| Crystal | Space group | Functional | Calculated electronic band gap [eV] |
|---|---|---|---|
| TlK4F5 | I4/m, no. 87 | HSE06 | 5.63 |